DFT results

vdW-DF-cx run on gallium(II) selenide (space group C2/m) finished: total magnetic moment per formula unit = 0.00 μB